{"formula": "B2 Fe3", "sg": "P4/mbm", "xc": "DFT-r2SCAN", "unit cell volume [Å³]": 88.40, "number of formula units Z": 2}
{"formula": "In2 Ru1", "sg": "P4/mmm", "xc": "vdW-DF3-opt1", "unit-cell volume [Å³]": 62.53, "number of atoms in the cell": 3}
{"formula": "Hf1 Pt2 Zn1", "sg": "P4/mmm", "xc": "DFT-PBEsol", "cell volume V (Z = 1) [Å³]": 63.33}
{"formula": "Nb3W13", "sg": "Amm2", "xc": "DFT-r2SCAN", "unit-cell volume [Å³]": 520.7, "number of formula units Z": 2, "volume per atom [Å³]": 16.27}